Simulation summary

tetragonal Sr2Cu4SnSb3 (space group P-4m2, #115); DFT (r2SCAN); mean Bader effective charge QB of Sr 1.41 e; mean Bader effective charge QB of Cu -0.17 e; mean Bader effective charge QB of Sn -0.10 e; mean Bader effective charge QB of Sb -0.68 e
tetragonal MgIr4Zn2Sn (space group P4/mmm, #123); DFT (r2SCAN); mean Bader effective charge QB of Mg 1.63 e; mean Bader effective charge QB of Ir -0.98 e; mean Bader effective charge QB of Zn 0.60 e; mean Bader effective charge QB of Sn 1.08 e
tetragonal AcHg2Al2 (space group P4/nmm, #129); DFT (r2SCAN); mean Bader effective charge QB of Ac 1.67 e; mean Bader effective charge QB of Hg -1.86 e; mean Bader effective charge QB of Al 1.03 e
orthorhombic La7VO7Se5 (space group Cmcm, #63); DFT (r2SCAN); mean Bader effective charge QB of La 2.03 e; mean Bader effective charge QB of V 1.63 e; mean Bader effective charge QB of O -1.35 e; mean Bader effective charge QB of Se -1.29 e
orthorhombic Ti2TaIr3 (space group Pmma, #51); DFT (r2SCAN); mean Bader effective charge QB of Ti 1.54 e; mean Bader effective charge QB of Ta 1.37 e; mean Bader effective charge QB of Ir -1.49 e
trigonal Gd2CI2 (space group P-3m1, #164); r2SCAN+rVV10; mean Bader effective charge QB of Gd 1.73 e; mean Bader effective charge QB of C -2.15 e; mean Bader effective charge QB of I -0.65 e
CsRbPo5 (space group Cm); r2SCAN+rVV10; mean Bader effective charge QB of Cs 0.73 e; mean Bader effective charge QB of Rb 0.78 e; mean Bader effective charge QB of Po -0.30 e
TaGe2 (space group I4/mmm); DFT (r2SCAN); mean Bader effective charge QB of Ta 1.01 e; mean Bader effective charge QB of Ge -0.50 e